{"compound": "Zr₂SnS₆", "space_group": "C2/m, No. 12", "method": "r2SCAN+rVV10", "volume [Å³ per atom]": 22.6}
{"compound": "LuAgO", "space_group": "P4/nmm, No. 129", "method": "HISS", "lowest optical phonon at the zone centre (negative if imaginary) [cm⁻¹]": 38.07}
{"compound": "Sr₂MgAu₃Al₄", "space_group": "P4̄m2, No. 115", "method": "r2SCAN meta-GGA", "states at the Fermi level [per eV per atom]": 0.45}
{"compound": "(0001) LaInTeO₆ surface", "space_group": "P312, No. 149", "system": "a half-occupied layer of La termination above 3 O, from the bulk band edges", "method": "r2SCAN meta-GGA", "surface ionization energy [eV]": 5.37}
{"compound": "Tb(SeO₃)Br", "space_group": "Pnma, No. 62", "method": "r2SCAN+rVV10", "bulk modulus [GPa]": 49}
{"compound": "BaYP₂O₈", "space_group": "P3̄m1, No. 164", "system": "N_O (1-fold site), 1/24 substitution", "method": "DFT-LDA", "remark": "doubtful: it includes the strain energy of another functional's geometry", "substitution energy [eV]": 4.40}
{"compound": "hexagonal Mn₅Ge₃", "method": "PBEsol+DMFT", "largest lasting moment of a d shell in the paramagnet [μB]": 2.837, "largest instantaneous moment of a d shell [μB]": 3.174}
{"compound": "V₄AuGaN₂", "space_group": "P6̄m2, No. 187", "method": "r2SCAN meta-GGA", "site moments (Au) [μB]": 0.08}
{"compound": "Ag₃AuS₂", "space_group": "R32, No. 155", "method": "r2SCAN meta-GGA", "r2SCAN gap without the coupling [eV]": 1.40}
{"compound": "HfTaAl₂", "space_group": "Cmmm, No. 65", "system": "in the TiTaAl₂ lattice", "method": "SevenNet-0 (machine-learned potential)", "lowest optical phonon at the zone centre (negative if imaginary) [cm⁻¹]": 49.15}
{"compound": "N-terminated diamond(110) with a W₅Si₃ overlayer", "method": "r2SCAN with HSE06 band edges", "remark": "this method failed its lab check", "electron barrier [eV]": 2.90, "hole barrier [eV]": 2.40}
{"compound": "CdPaPuO₆", "space_group": "P4₂nm, No. 102", "method": "r2SCAN meta-GGA", "distance to the next valence band of its spin [eV]": 0.00}